Simulation summary

Cs₂Te (cesium telluride) (space group Pnma) by r2SCAN+rVV10 => theoretical direct band gap with SOC 2.23 eV [experimental value: band gap = 3.2 eV (p-type)]
BaCaMgAu₂ (space group I4̄m2), Mg-site Ag, 1 in 5 by PET-OMAD-S (machine-learned potential) => substitution energy E_sub 0.09 eV
Tm₆UO₁₂ (space group R3̄), Tm interstitial by r2SCAN with HSE06 band edges (remark: further charges may be stable) => zero-phonon line energy E_ZPL for capture of a hole by the defect with charge +2 2.10 eV, structural relaxation energy after a defect of charge +2 captures a hole 0.69 eV, average phonon energy for hole capture in charge state +2 76 meV, lower limit of the Huang-Rhys parameter for hole capture at q = +2 9.0, ΔE_b (classical, nonradiative hole capture, q = +2) 0.72 eV, E_em (radiative h⁺ capture, initial charge +2) 1.41 eV
Ta₃Nb₂Ru (space group Imma) by DFT (r2SCAN) => ρλ figure of merit along the worst transport axis 11.1 ×10⁻¹⁶ Ω m²
Ba2SrIn2Sb4 (space group C2/m) by r2SCAN+rVV10 => stiffness matrix element C46 0.1 GPa
Ti₄Co₃Cu (space group Pmmm) by PET-OMat-S (machine-learned potential) => Hill shear modulus 44.58 GPa, Young's modulus (Voigt–Reuss–Hill average) 121.7 GPa, ν (Hill average) 0.365, longitudinal sound speed in the polycrystalline material 5.611 km s⁻¹, transverse elastic wave velocity in the polycrystal 2.590 km s⁻¹, Debye temperature (elastic) 364.9 K
ordered Na₀.₂Li₀.₈H (space group R3̄m) by DFT (r2SCAN) => average volume per atom 9.2 Å3/atom
ordered RbIBr₀.₅Cl₁.₅ (space group R3m) by SG4 => K_0 8 GPa
La₂MnC₂ (space group C2/m) by DFT (r2SCAN) => N(E_F) 0.35 per eV per atom
Sr₂NCl (strontium nitride chloride) (space group R3̄m) by DFT (r2SCAN) => averaged Sr self-IFC 101 N/m, averaged N self-IFC 91 N/m, averaged Cl self-IFC 44 N/m
Mg4PdAl (space group I422) by DFT (r2SCAN) => principal EFG component V_zz at the Mg site -1.33 ×10²¹ V/m², electric field gradient asymmetry η at the magnesium nucleus 0.86, Mg quadrupolar coupling magnitude 6.38 MHz, highest NQR transition frequency for Mg 1.73 MHz, principal EFG component V_zz at the Pd site -3.55 ×10²¹ V/m², electric field gradient asymmetry η at the palladium nucleus 0.00
CoIr (space group P4/mmm) by DFT (r2SCAN) => theoretical VBM–CBM gap 0.00 eV
CdSnSbP (space group I212121) by r2SCAN+rVV10 => K_0 53 GPa
Ca₃Au₄Sn (space group R3̄m) by DFT (r2SCAN) => N(E_F) 0.43 per eV per atom
GaN with an a-Mg₀.₉Ta₀.₁O₀.₈₄N₀.₂₁ overlayer by DFT (r2SCAN) (remark: a learned potential made the glass) => density ρ of the insulating film 3.829 g/cm³, ε_inf (insulator) 3.405
ScNi2Au (space group P4/mmm) by DFT (r2SCAN) => K_0 161 GPa
Sr3BiMn2Ti2O12 (space group C2/m) by r2SCAN+U => G 107 GPa, Young's modulus (Y) 268 GPa, Poisson's ratio σ 0.25, crystallographic density D_x 6.18 g/cm³, hydrostatic bulk modulus 182 GPa, A_U 0.04
WOCl₄ (tungsten oxytetrachloride) (space group I4) by r2SCAN+D3 (remark: D3 may have made this false) => unit-cell parameter a 8.488 Å, c-axis lattice parameter 3.913 Å [experimental value: a = 8.463, c = 3.989 Å (tetragonal, X-ray powder diffraction)]
CuTiTe2 (space group P21/m), (10-1) surface by RPBE => O adsorption energy (RPBE) -0.439 eV, RPBE adsorption energy of OOH 2.88 eV, RPBE adsorption energy difference ΔE_O − ΔE_OOH -3.32 eV
CsErCdTe₃ (space group Cmcm), Cs-site Ba by hybrid DFT (HSE06) (remark: 4f levels left out) => (-/+) defect level above the top of the valence band 2.00 eV, (-/+) defect level below the bottom of the conduction band 0.19 eV
Na3GaBr4 (space group Cmmm) by r2SCAN+rVV10 shifted to the HSE06 gap => refractive index n (λ → ∞) 1.88, ε_∞ 3.54, index of refraction at 589 nm 1.94, double refraction at long wavelengths 0.015, birefringence Δn at 589 nm 0.018, Abbe coefficient 20
Sr2Ag2Ge (space group C2/c), (010) surface, 6.0 Å film by DFT (PBEsol) => WF 2.86 eV
Y₄PtSeS₂ (space group P2/m) by DFT (r2SCAN) => stiffness matrix element C46 18.2 GPa
TlAg₂InBr₆ (space group R3) by r2SCAN+rVV10 => effective mass of electrons 1.00 m₀